Simulation summary

Ba2Fe11Ge2O22 (P-3m1) by r2SCAN+U -> E above hull 4 meV per atom, theoretical density 5.41 g/cm3
Ce2SeF4 (R-3m) by r2SCAN+U -> E above hull 0.0 meV per atom, theoretical density 6.29 g/cm3
La2Np2O7 (Fd-3m) by r2SCAN -> E above hull 28 meV per atom, atomisation energy per atom 6.97 eV per atom, theoretical density 8.21 g/cm3, spin-orbit-corrected formation energy per atom -3.661 eV per atom
C19H14F3OP (P-1) by r2SCAN+rVV10 -> E above hull 221 meV per atom, atomisation energy per atom 5.20 eV per atom, theoretical density 1.53 g/cm3
Cs3RuBr7 (P4/mbm) by r2SCAN+rVV10 -> E above hull 47 meV per atom, atomisation energy per atom 3.09 eV per atom, theoretical density 4.40 g/cm3
tantalum pentafluoride (TaF5) (P21/c) by r2SCAN+rVV10 -> E above hull 76 meV per atom, atomisation energy per atom 5.54 eV per atom, theoretical density 5.54 g/cm3, spin-orbit-corrected formation energy per atom -3.409 eV per atom; vs measured: TaF5 (C2/m): density = 5 g/cm³, formation enthalpy = -1903.7 kJ/mol (298 K)
TlTmGeCl6 (P312) by r2SCAN+rVV10 (remark: 4f levels left out) -> E above hull 37 meV per atom, theoretical density 4.05 g/cm3, spin-orbit-corrected formation energy per atom -1.751 eV per atom
SrBiO(BO3) (C2/m) by r2SCAN -> E above hull 51 meV per atom, atomisation energy per atom 5.45 eV per atom, theoretical density 6.27 g/cm3, spin-orbit-corrected formation energy per atom -2.306 eV per atom
C13H16AgBrN2 (P-1) by r2SCAN+rVV10 -> E above hull 172 meV per atom, atomisation energy per atom 4.67 eV per atom, theoretical density 1.93 g/cm3
CsNa2PSe4 (I-42m) by r2SCAN+rVV10 -> E above hull 27 meV per atom, atomisation energy per atom 3.12 eV per atom, theoretical density 3.60 g/cm3
Ti2FePdBi2 (I-42d) by r2SCAN -> E above hull 46 meV per atom, atomisation energy per atom 4.04 eV per atom, theoretical density 9.38 g/cm3, spin-orbit-corrected formation energy per atom -0.207 eV per atom
Al2Np2O5 (P4/mmm) by r2SCAN -> E above hull 109 meV per atom, atomisation energy per atom 6.45 eV per atom, theoretical density 9.78 g/cm3, spin-orbit-corrected formation energy per atom -3.046 eV per atom
K2ZrTeO6 (Fm-3m) by r2SCAN -> E above hull 0.0 meV per atom, atomisation energy per atom 4.94 eV per atom, theoretical density 5.02 g/cm3, spin-orbit-corrected formation energy per atom -2.263 eV per atom
B-tantalum pentoxide (C2/c) by r2SCAN -> E above hull 0.0 meV per atom, atomisation energy per atom 7.39 eV per atom, theoretical density 8.75 g/cm3, spin-orbit-corrected formation energy per atom -3.085 eV per atom; vs measured: Ta2O5 (phase not stated): density = 8.02 g/cm³, formation enthalpy = -2060 kJ/mol; Ta2O5 (rhombic): cohesive energy = 7.1745 eV per atom (0 K)
K3Ba2OsO6 (C2/m) by r2SCAN -> E above hull 35 meV per atom, atomisation energy per atom 4.57 eV per atom, theoretical density 5.29 g/cm3, spin-orbit-corrected formation energy per atom -1.923 eV per atom
CoCr3P6Te2O24 (P1) by r2SCAN+U -> E above hull 91 meV per atom, theoretical density 3.82 g/cm3, spin-orbit-corrected formation energy per atom -2.112 eV per atom
TiMoTe3F (P3m1) by r2SCAN+rVV10 -> E above hull 229 meV per atom, atomisation energy per atom 4.22 eV per atom, theoretical density 6.72 g/cm3, spin-orbit-corrected formation energy per atom -0.989 eV per atom
AgPdTi2F11 (C2/m) by r2SCAN -> E above hull 31 meV per atom, atomisation energy per atom 4.59 eV per atom, theoretical density 4.16 g/cm3
Na3CoF7 (Cm) by r2SCAN+U -> E above hull 61 meV per atom, theoretical density 3.11 g/cm3
Rb2MnGeBr6 (Fm-3m) by r2SCAN+U+rVV10 -> E above hull 36 meV per atom, theoretical density 4.10 g/cm3
C28H18Cl6Cu2N2O16 (P-1) by r2SCAN+rVV10 -> E above hull 271 meV per atom, atomisation energy per atom 5.03 eV per atom, theoretical density 2.09 g/cm3
RbNaWS4 (P21/m) by r2SCAN+rVV10 -> E above hull 3 meV per atom, atomisation energy per atom 4.30 eV per atom, theoretical density 3.63 g/cm3, spin-orbit-corrected formation energy per atom -1.058 eV per atom
Ra2MgPuO6 (Fm-3m) by r2SCAN -> E above hull 0.0 meV per atom, atomisation energy per atom 5.46 eV per atom, theoretical density 8.95 g/cm3, spin-orbit-corrected formation energy per atom -3.013 eV per atom
Ba3ScRhO6 (R-3c) by r2SCAN -> E above hull 0.0 meV per atom, atomisation energy per atom 5.74 eV per atom, theoretical density 6.44 g/cm3